Calculated properties

Compound & Symmetry & Method & Remark & Total spin moment per formula unit [μB] \\
\hline
α-TiY$_2$O$_5$ & - & r2SCAN+rVV10 & - & 0.00 \\
CuCrO$_5$P & C2/c, #15 & r2SCAN+U & - & 2.0 \\
diiron silicide & P$\bar{3}$m1, #164 & HSE12 & other calculations of this phase find no net moment & 4.69 \\
BeP2O6 & I-42m & r2SCAN+rVV10 & - & 0.00 \\
Bi$_2$Ba$_3$O$_6$ & R$\bar{3}$, #148 & DFT (PBE) & - & 0.00 \\
Pt$_5$NiCr$_2$ & I4/mmm, #139 & DFT (r2SCAN) & another spin order may be lower & 7.25 \\
GaMnY & P4/nmm, #129 & DFT (r2SCAN) & other calculations of this phase find no net moment & 2.94 \\
Ni$_{20}$V$_3$B$_6$ & Fm$\bar{3}$m, #225 & DFT (PBE) & - & 0.00 \\
L10 PtCo & - & DFT (r2SCAN) & - & 2.44 \\
Pt$_2$Ni$_7$ & P$\bar{3}$1m, #162 & DFT (r2SCAN) & another spin order may be lower & 5.84 \\
Ca2CrO3Br & P4/nmm & LDA+U & not the ground state & 3.00 \\
Co$_2$VMnLi$_4$P$_4$ & I$\bar{4}$2m, #121 & DFT (PBE) & another spin order may be lower & 2.21 \\
PdAg$_2$TlF$_8$ & Cmmm, #65 & DFT (r2SCAN) & - & 0.00 \\
ZrNiAl-type SnPtLa & - & r2SCAN+rVV10 & - & 0.00 \\
MgGeO$_4$H$_2$ & Pm, #6 & HSE06+D3 & - & 0.00 \\
calcium metagermanate garnet & - & r2SCANh & - & 0.00 \\
MoW$_2$Ta$_3$LaS$_{12}$ & P2$_1$/m, #11 & r2SCAN+rVV10 & - & 0.00 \\
Al$_3$CrO$_6$ & R3, #146 & DFT (PBE) & other calculations of this phase find no net moment & 3.0 \\
MgHAsO4 & P21/c & r2SCAN+D3 & - & 0.00 \\
iron diboride & P6/mmm, #191 & DFT (PBEsol) & - & 0.62 \\
SrTl$_2$O$_2$F$_4$ & Ccce, #68 & DFT (PBE) & - & 0.00 \\
columbite magnesium metaniobate & - & DFT (r2SCAN) & - & 0.00 \\
PdRuCa$_2$H$_6$ & Fm$\bar{3}$m, #225 & DFT (r2SCAN) & - & 0.00 \\
FeAlSr$_6$O$_2$ & Fm$\bar{3}$m, #225 & DFT (PBEsol) & doubtful; another spin order may be lower & 1.86 \\
RbCu3S2 & P-3m1 & DFT (PBE) & - & 0.00 \\
MnLiKO$_2$ & C2/m, #12 & PBE+U & - & 0.00 \\
Mn3Ge & Fm-3m & DFT (r2SCAN) & another spin order may be lower & 10.34 \\
ZrCd7Sb16 & C2 & r2SCANh & - & 0.00 \\
Co$_4$CaSrP$_4$ & P4/mmm, #123 & DFT (r2SCAN) & the magnetic order is undecided & 2.68 \\
β-cadmium diphosphide & P4$_3$2$_1$2, #96 & HSEsol & - & 0.00 \\
Pd$_3$Co$_3$FeMn & P4mm, #99 & WC & another spin order may be lower & 12.54 \\
Ni$_2$Co$_2$RhNb & Imm2, #44 & hybrid DFT (HSE06) & doubtful: the run may have ended in a false, metastable or unconverged electronic or spin state; another spin order may be lower & 5.63 \\